{"compound": "Tl5AsBr8", "space_group": "F-43m", "method": "r²SCAN+rVV10", "Br 4p orbital occupancy per atom": 5.3, "centroid of the occupied Br 4p PDOS (E_VBM = 0) [eV]": -2.16}
{"compound": "C7H5NO5Pb", "space_group": "P2_1/c", "method": "r²SCAN+rVV10", "Pb 6p orbital occupancy per atom": 0.9, "centroid of the occupied Pb 6p PDOS (E_VBM = 0) [eV]": -3.52, "C 2p orbital occupancy per atom": 2.5, "centroid of the occupied C 2p PDOS (E_VBM = 0) [eV]": -5.37, "O 2p orbital occupancy per atom": 4.8, "centroid of the occupied O 2p PDOS (E_VBM = 0) [eV]": -3.32}
{"compound": "Mn3Cm2Sb3O14", "space_group": "C2/m", "method": "r²SCAN+U", "Sb 5s orbital occupancy per atom": 0.7, "centroid of the occupied Sb 5s PDOS (E_VBM = 0) [eV]": -9.50, "Sb 5p orbital occupancy per atom": 1.1, "centroid of the occupied Sb 5p PDOS (E_VBM = 0) [eV]": -6.23, "O 2p orbital occupancy per atom": 5.0, "centroid of the occupied O 2p PDOS (E_VBM = 0) [eV]": -3.77}
{"compound": "CaLa2Pd4Ge3", "space_group": "P-4m2", "method": "DFT-r2SCAN", "Ge 4s orbital occupancy per atom": 1.4, "mean energy of the filled germanium 4s states measured from the Fermi level [eV]": -8.75, "Ge 4p orbital occupancy per atom": 3.0, "mean energy of the filled germanium 4p states measured from the Fermi level [eV]": -2.75}
{"compound": "InNbO3", "space_group": "R-3", "method": "DFT-r2SCAN", "O 2p orbital occupancy per atom": 4.8, "centroid of the occupied O 2p PDOS (E_VBM = 0) [eV]": -4.96}
{"compound": "MgCo6As4", "space_group": "P-6m2", "method": "DFT-r2SCAN", "Co 3d orbital occupancy per atom": 8.0, "mean energy of the filled cobalt 3d states measured from the Fermi level [eV]": -1.95, "As 4s orbital occupancy per atom": 1.6, "mean energy of the filled arsenic 4s states measured from the Fermi level [eV]": -12.44, "As 4p orbital occupancy per atom": 3.9, "mean energy of the filled arsenic 4p states measured from the Fermi level [eV]": -4.95}
{"compound": "BaAg2ZnAl", "space_group": "Imm2", "method": "DFT-r2SCAN", "Ba 5p orbital occupancy per atom": 6.0, "mean energy of the filled barium 5p states measured from the Fermi level [eV]": -13.65, "Ag 4d orbital occupancy per atom": 9.8, "mean energy of the filled silver 4d states measured from the Fermi level [eV]": -5.00, "Zn 3d orbital occupancy per atom": 10, "mean energy of the filled zinc 3d states measured from the Fermi level [eV]": -7.35}
{"compound": "TiCoIrPt", "space_group": "Pmmm", "method": "DFT-r2SCAN", "Ti 3d orbital occupancy per atom": 2.9, "mean energy of the filled titanium 3d states measured from the Fermi level [eV]": -2.90, "Co 3d orbital occupancy per atom": 7.7, "mean energy of the filled cobalt 3d states measured from the Fermi level [eV]": -2.39, "Ir 5d orbital occupancy per atom": 8.0, "mean energy of the filled iridium 5d states measured from the Fermi level [eV]": -3.27}
{"compound": "Ba2SnGe2", "space_group": "Cmmm", "method": "DFT-r2SCAN", "Ba 5p orbital occupancy per atom": 6.0, "mean energy of the filled barium 5p states measured from the Fermi level [eV]": -13.84, "Sn 5s orbital occupancy per atom": 1.7, "mean energy of the filled tin 5s states measured from the Fermi level [eV]": -6.73, "Sn 5p orbital occupancy per atom": 3.2, "mean energy of the filled tin 5p states measured from the Fermi level [eV]": -1.52}
{"compound": "Mn3Cr3W2O16", "space_group": "P1", "method": "r²SCAN+U", "O 2p orbital occupancy per atom": 4.9, "centroid of the occupied O 2p PDOS (E_VBM = 0) [eV]": -4.19}
{"compound": "Ba3Pd4Bi4", "space_group": "Immm", "method": "r²SCAN+rVV10", "Bi 6p orbital occupancy per atom": 3.9, "mean energy of the filled bismuth 6p states measured from the Fermi level [eV]": -2.54}
{"compound": "K2Cu(SeO3)2", "space_group": "C2/m", "method": "r²SCAN+U", "K 3p orbital occupancy per atom": 6.0, "centroid of the occupied K 3p PDOS (E_VBM = 0) [eV]": -11.73, "Cu 3d orbital occupancy per atom": 9.2, "centroid of the occupied Cu 3d PDOS (E_VBM = 0) [eV]": -3.07, "Se 4p orbital occupancy per atom": 2.2, "centroid of the occupied Se 4p PDOS (E_VBM = 0) [eV]": -4.65}
{"compound": "Cs3Re2OF10", "space_group": "I4/mmm", "method": "DFT-r2SCAN", "Cs 5p orbital occupancy per atom": 6.0, "centroid of the occupied Cs 5p PDOS (E_VBM = 0) [eV]": -7.66, "Re 5d orbital occupancy per atom": 4.3, "centroid of the occupied Re 5d PDOS (E_VBM = 0) [eV]": -4.23, "O 2p orbital occupancy per atom": 4.7, "centroid of the occupied O 2p PDOS (E_VBM = 0) [eV]": -5.89}
{"compound": "ScNiGe3", "space_group": "Cmmm", "method": "DFT-r2SCAN", "Ge 4p orbital occupancy per atom": 2.9, "mean energy of the filled germanium 4p states measured from the Fermi level [eV]": -4.05}
{"compound": "Pt12Ga3Sb", "space_group": "P4/mmm", "method": "DFT-r2SCAN", "Pt 5d orbital occupancy per atom": 9.0, "mean energy of the filled platinum 5d states measured from the Fermi level [eV]": -3.51, "Ga 4s orbital occupancy per atom": 1.3, "mean energy of the filled gallium 4s states measured from the Fermi level [eV]": -6.87, "Ga 4p orbital occupancy per atom": 2.1, "mean energy of the filled gallium 4p states measured from the Fermi level [eV]": -5.05}
{"compound": "CuZnRhF6", "space_group": "P4_2nm", "method": "DFT-r2SCAN", "Cu 3d orbital occupancy per atom": 9.7, "centroid of the occupied Cu 3d PDOS (E_VBM = 0) [eV]": -0.58, "Zn 3d orbital occupancy per atom": 10, "centroid of the occupied Zn 3d PDOS (E_VBM = 0) [eV]": -6.52, "Rh 4d orbital occupancy per atom": 7.2, "centroid of the occupied Rh 4d PDOS (E_VBM = 0) [eV]": -2.97}
{"compound": "ordered Ge0.4375Si0.5625", "space_group": "P1", "method": "DFT-r2SCAN", "Ge 4s orbital occupancy per atom": 1.3, "centroid of the occupied Ge 4s PDOS (E_VBM = 0) [eV]": -9.35, "Ge 4p orbital occupancy per atom": 2.8, "centroid of the occupied Ge 4p PDOS (E_VBM = 0) [eV]": -3.68, "Si 3p orbital occupancy per atom": 2.7, "centroid of the occupied Si 3p PDOS (E_VBM = 0) [eV]": -3.88}
{"compound": "K3YAs2S8", "space_group": "C2/c", "method": "r²SCAN+rVV10", "K 3p orbital occupancy per atom": 6.0, "centroid of the occupied K 3p PDOS (E_VBM = 0) [eV]": -12.87, "Y 4d orbital occupancy per atom": 1.7, "As 4s orbital occupancy per atom": 1.4, "centroid of the occupied As 4s PDOS (E_VBM = 0) [eV]": -12.93, "As 4p orbital occupancy per atom": 2.7}
{"compound": "Ba2MgNiIn6", "space_group": "R-3m", "method": "DFT-r2SCAN", "In 5p orbital occupancy per atom": 2.4, "mean energy of the filled indium 5p states measured from the Fermi level [eV]": -2.56}
{"compound": "Mn3FeSn2(PO4)6", "space_group": "P1", "method": "r²SCAN+U", "Sn 5p orbital occupancy per atom": 0.9, "centroid of the occupied Sn 5p PDOS (E_VBM = 0) [eV]": -7.29, "P 3p orbital occupancy per atom": 1.1, "centroid of the occupied P 3p PDOS (E_VBM = 0) [eV]": -6.54, "O 2p orbital occupancy per atom": 5.1, "centroid of the occupied O 2p PDOS (E_VBM = 0) [eV]": -4.43}
{"compound": "Li2YbVF8", "space_group": "I-4", "method": "r²SCAN+U", "F 2p orbital occupancy per atom": 5.6, "centroid of the occupied F 2p PDOS (E_VBM = 0) [eV]": -4.11}
{"compound": "YPtSn", "space_group": "Pnma", "method": "DFT-r2SCAN", "Sn 5p orbital occupancy per atom": 3.0, "mean energy of the filled tin 5p states measured from the Fermi level [eV]": -3.15}
{"compound": "Ba5Pt2In", "space_group": "Immm", "method": "DFT-r2SCAN", "Ba 5p orbital occupancy per atom": 6.0, "mean energy of the filled barium 5p states measured from the Fermi level [eV]": -14.29, "Pt 5d orbital occupancy per atom": 9.5, "mean energy of the filled platinum 5d states measured from the Fermi level [eV]": -3.01, "In 5s orbital occupancy per atom": 1.8, "mean energy of the filled indium 5s states measured from the Fermi level [eV]": -4.88}
{"compound": "C28H20CuN6O8S2", "space_group": "P-1", "method": "r²SCAN+rVV10", "Cu 3d orbital occupancy per atom": 9.3, "centroid of the occupied Cu 3d PDOS (E_VBM = 0) [eV]": -2.16, "C 2p orbital occupancy per atom": 2.7, "centroid of the occupied C 2p PDOS (E_VBM = 0) [eV]": -5.33, "O 2p orbital occupancy per atom": 4.5, "centroid of the occupied O 2p PDOS (E_VBM = 0) [eV]": -4.03}
{"compound": "K2SnAsH", "space_group": "P2_1/m", "method": "r²SCAN+rVV10", "K 3p orbital occupancy per atom": 6.0, "centroid of the occupied K 3p PDOS (E_VBM = 0) [eV]": -14.86, "Sn 5s orbital occupancy per atom": 1.5, "centroid of the occupied Sn 5s PDOS (E_VBM = 0) [eV]": -6.94, "Sn 5p orbital occupancy per atom": 2.6, "As 4s orbital occupancy per atom": 1.7}
{"compound": "Cs7Fe4Te8", "space_group": "Cc", "method": "r²SCAN+rVV10", "Cs 5p orbital occupancy per atom": 6.0, "centroid of the occupied Cs 5p PDOS (E_VBM = 0) [eV]": -8.79, "Fe 3d orbital occupancy per atom": 6.5, "centroid of the occupied Fe 3d PDOS (E_VBM = 0) [eV]": -3.07, "Te 5s orbital occupancy per atom": 1.8, "centroid of the occupied Te 5s PDOS (E_VBM = 0) [eV]": -10.44}
{"compound": "Sr2CoHfO6", "space_group": "Fm-3m", "method": "r²SCAN+U", "Co 3d orbital occupancy per atom": 6.9, "centroid of the occupied Co 3d PDOS (E_VBM = 0) [eV]": -3.81, "Hf 5d orbital occupancy per atom": 1.9, "centroid of the occupied Hf 5d PDOS (E_VBM = 0) [eV]": -3.26, "O 2p orbital occupancy per atom": 5.1, "centroid of the occupied O 2p PDOS (E_VBM = 0) [eV]": -2.27}
{"compound": "BaCaHgP2", "space_group": "Cmc2_1", "method": "r²SCAN+rVV10", "Ba 5p orbital occupancy per atom": 6.0, "centroid of the occupied Ba 5p PDOS (E_VBM = 0) [eV]": -13.42, "Hg 5d orbital occupancy per atom": 9.9, "centroid of the occupied Hg 5d PDOS (E_VBM = 0) [eV]": -7.40, "P 3p orbital occupancy per atom": 4.7, "centroid of the occupied P 3p PDOS (E_VBM = 0) [eV]": -1.94}
{"compound": "C13H12BrN3O4", "space_group": "Cc", "method": "r²SCAN+rVV10", "C 2p orbital occupancy per atom": 2.7, "centroid of the occupied C 2p PDOS (E_VBM = 0) [eV]": -4.81, "H 1s orbital occupancy per atom": 0.7, "centroid of the occupied H 1s PDOS (E_VBM = 0) [eV]": -5.37, "O 2p orbital occupancy per atom": 4.5, "centroid of the occupied O 2p PDOS (E_VBM = 0) [eV]": -3.45}
{"compound": "PdPt10In6", "space_group": "C2/m", "method": "DFT-r2SCAN", "Pd 4d orbital occupancy per atom": 9.4, "mean energy of the filled palladium 4d states measured from the Fermi level [eV]": -2.85, "Pt 5d orbital occupancy per atom": 9.0, "mean energy of the filled platinum 5d states measured from the Fermi level [eV]": -3.15, "In 5s orbital occupancy per atom": 1.1, "mean energy of the filled indium 5s states measured from the Fermi level [eV]": -6.54}
{"compound": "Ca2GaMoO6", "space_group": "P2_1/c", "method": "r²SCAN+U", "O 2p orbital occupancy per atom": 5.1, "centroid of the occupied O 2p PDOS (E_VBM = 0) [eV]": -3.62}
{"compound": "Pd7Cu2Au3", "space_group": "Fmmm", "method": "DFT-r2SCAN", "Pd 4d orbital occupancy per atom": 9.4, "mean energy of the filled palladium 4d states measured from the Fermi level [eV]": -2.28, "Cu 3d orbital occupancy per atom": 9.8, "mean energy of the filled copper 3d states measured from the Fermi level [eV]": -1.96, "Au 5d orbital occupancy per atom": 9.7, "mean energy of the filled gold 5d states measured from the Fermi level [eV]": -4.14}